Calculated properties

r²SCAN+rVV10 predicts that C8H8Br2O2 [P2_1/c] has an energy above hull of 279 meV/atom, a cohesive energy of 4.62 eV/atom and a density of 2.16 g/cm³.

r²SCAN+rVV10 gives As4Cd2GeSi [I-4] an energy above hull of 0.0 meV/atom, a cohesive energy of 3.13 eV/atom and a density of 5.34 g/cm³.

DFT-r2SCAN gives HO3Sb [Fdd2] an energy above hull of 25 meV/atom, a cohesive energy of 3.96 eV/atom, a density of 4.05 g/cm³ and a formation energy with spin-orbit coupling of -1.271 eV/atom.

r²SCAN+rVV10 gives Na2CaNpTe4 (sodium calcium neptunium telluride) [P2/m] an energy above hull of 17 meV/atom, a cohesive energy of 3.77 eV/atom, a density of 5.43 g/cm³ and a formation energy with spin-orbit coupling of -1.340 eV/atom.